Simulation summary

r2SCAN+rVV10 gives the mercury technetium fluoride Hg2TcF5 (C2/m) a Hg 5d orbital occupancy per atom of 10, a mean energy of the filled mercury 5d states measured from the Fermi level of -6.87 eV, a Tc 4d orbital occupancy per atom of 4.6, a mean energy of the filled technetium 4d states measured from the Fermi level of -4.54 eV, a F 2p orbital occupancy per atom of 5.6 and a mean energy of the filled fluorine 2p states measured from the Fermi level of -5.79 eV.

r²SCAN gives Ba3Sc2TaO9 (P-3m1) an O 2p orbital occupancy per atom of 5.1 and a mean energy of the filled oxygen 2p states measured from the Fermi level of -1.73 eV.

r²SCAN gives intermetallic Ba4Mg3In (P4/mmm) a Ba 5p orbital occupancy per atom of 6.0, a mean energy of the filled barium 5p states measured from the Fermi level of -14.20 eV, an In 5s orbital occupancy per atom of 1.7, a mean energy of the filled indium 5s states measured from the Fermi level of -4.95 eV, an In 5p orbital occupancy per atom of 2.8 and a mean energy of the filled indium 5p states measured from the Fermi level of -0.91 eV.

r²SCAN predicts that the lanthanum platinum germanide La2Pt2Ge (Immm) has a Ge 4s orbital occupancy per atom of 1.4, a mean energy of the filled germanium 4s states measured from the Fermi level of -8.64 eV, a Ge 4p orbital occupancy per atom of 2.9 and a mean energy of the filled germanium 4p states measured from the Fermi level of -2.69 eV.

r²SCAN gives intermetallic Pd2AuIn2 (Cmc2_1) an In 5p orbital occupancy per atom of 2.1 and a mean energy of the filled indium 5p states measured from the Fermi level of -3.73 eV.

r²SCAN predicts that the tantalum cobalt arsenide Ta4CoAs (I422) has an As 4p orbital occupancy per atom of 3.6 and a mean energy of the filled arsenic 4p states measured from the Fermi level of -5.58 eV.

r2SCAN+rVV10 predicts that C5H10N2O5 (C2/c) has a N 2p orbital occupancy per atom of 4.2 and a VBM-referenced center of mass of the occupied N 2p partial DOS of -4.47 eV.

r²SCAN gives Mo4SiB (P4/mcc) a Mo 4d orbital occupancy per atom of 5.2, a mean energy of the filled molybdenum 4d states measured from the Fermi level of -3.00 eV, a Si 3p orbital occupancy per atom of 2.7, a mean energy of the filled silicon 3p states measured from the Fermi level of -4.86 eV, a B 2p orbital occupancy per atom of 2.4 and a mean energy of the filled boron 2p states measured from the Fermi level of -4.12 eV.

r2SCAN+rVV10 predicts that C11H16BrClNOPt (P-1) has a C 2p orbital occupancy per atom of 2.9, a VBM-referenced center of mass of the occupied C 2p partial DOS of -5.20 eV, an O 2p orbital occupancy per atom of 4.3, a VBM-referenced center of mass of the occupied O 2p partial DOS of -4.56 eV, a Br 4p orbital occupancy per atom of 5.0 and a VBM-referenced center of mass of the occupied Br 4p partial DOS of -3.18 eV.

r²SCAN gives LaRh5Sb2 (Immm) a La 5d orbital occupancy per atom of 2.1, a mean energy of the filled lanthanum 5d states measured from the Fermi level of -2.40 eV, a La 4f orbital occupancy per atom of 0.2, a mean energy of the filled lanthanum 4f states measured from the Fermi level of -1.56 eV, a Rh 4d orbital occupancy per atom of 8.4 and a mean energy of the filled rhodium 4d states measured from the Fermi level of -2.34 eV.

r2SCAN+rVV10 gives C18H16O5 (Cc) a C 2p orbital occupancy per atom of 2.7, a VBM-referenced center of mass of the occupied C 2p partial DOS of -5.33 eV, a H 1s orbital occupancy per atom of 0.7, a VBM-referenced center of mass of the occupied H 1s partial DOS of -5.58 eV, an O 2p orbital occupancy per atom of 4.4 and a VBM-referenced center of mass of the occupied O 2p partial DOS of -4.60 eV.

r²SCAN gives RbZr2(AsO4)3 (R-3c) an As 4p orbital occupancy per atom of 1.1, a VBM-referenced center of mass of the occupied As 4p partial DOS of -4.50 eV, an O 2p orbital occupancy per atom of 5.0 and a VBM-referenced center of mass of the occupied O 2p partial DOS of -2.06 eV.

r2SCAN+rVV10 predicts that YSb3Se6 (P2_1/m) has an Y 4d orbital occupancy per atom of 1.8, a Sb 5s orbital occupancy per atom of 1.9, a VBM-referenced center of mass of the occupied Sb 5s partial DOS of -8.66 eV, a Sb 5p orbital occupancy per atom of 2.5, a Se 4p orbital occupancy per atom of 4.5 and a VBM-referenced center of mass of the occupied Se 4p partial DOS of -2.75 eV.

r²SCAN gives intermetallic ZrNiAl3 (Pnma) a Zr 4d orbital occupancy per atom of 3.2, a mean energy of the filled zirconium 4d states measured from the Fermi level of -1.86 eV, a Ni 3d orbital occupancy per atom of 8.9, a mean energy of the filled nickel 3d states measured from the Fermi level of -2.64 eV, an Al 3p orbital occupancy per atom of 2.3 and a mean energy of the filled aluminum 3p states measured from the Fermi level of -3.56 eV.

r²SCAN predicts that the europium iridium germanide Eu3Ir4Ge4 (I-43m) has a Ge 4s orbital occupancy per atom of 1.3, a mean energy of the filled germanium 4s states measured from the Fermi level of -9.33 eV, a Ge 4p orbital occupancy per atom of 2.7 and a mean energy of the filled germanium 4p states measured from the Fermi level of -3.58 eV.

r²SCAN gives the yttrium ruthenium copper silicide YRuCuSi2 (I-4m2) a Si 3p orbital occupancy per atom of 3.0 and a mean energy of the filled silicon 3p states measured from the Fermi level of -3.81 eV.